LaAlSeS in Pm
functional: PET-OMat-S (machine-learned potential)
remark: doubtful: the cell and its end members may not have kept one structure
mixing energy relative to LaAlSe2 and LaAlS2 in the Pmn21 structure: 12.71 meV/atom